First-principles data

| compound | symmetry | theory | clean-limit London penetration depth (r2SCAN, with any spin-orbit correction) [nm] | intrinsic coherence length ξ0 (r²SCAN, SOC-corrected where applicable) [nm] | λ × mean-squared phonon energy from r2SCAN (SOC correction included, if any) [meV²] | ωln [meV] |
|---|---|---|---|---|---|---|
| Y4Ni3Zn intermetallic | Pmm2 | r²SCAN | 73 | 845 | 90 | 11.4 |